DFT results

| Crystal | Space group | System | Method | Remark | Enthalpy of formation [eV/atom] |
|---|---|---|---|---|---|
| Y₁₂Cu₅Bi | Immm | - | r2SCAN | - | -0.24 |
| Nb₈CuNi₃Ag₁₂ | R3̄m | - | BEEF-vdW | doubtful | 0.50 |
| Cs₂LaGdO₄ | P3̄m1 | - | r2SCAN | - | -2.79 |
| Ba₂Sr₃Au₂ | C2/m | - | r2SCAN | - | -0.49 |
| ScPdZn | Cmcm | - | r2SCAN | - | -0.74 |
| Zr6Bi2Sb | P-62m | - | r2SCAN | - | -0.49 |
| Sc₆AuIn₅ | Cmmm | - | r2SCAN | - | -0.58 |
| Ta₄AlC₃ | P6₃/mmc | - | r²SCANh | - | -0.62 |
| Ca4Ga6O13 | I-43m | - | LDA | doubtful: it includes the strain energy of another functional's geometry | -2.60 |
| Ni2V4MoO15 | C2/m | - | r²SCAN+U+rVV10 | - | -2.03 |
| Hf₃CN₂ | C2/m | C2/m site ordering, fraction of unlike pairs = 44% | PBEsol | - | -1.71 |
| K₄CdAsP | R3m | - | PBEsol | - | -0.37 |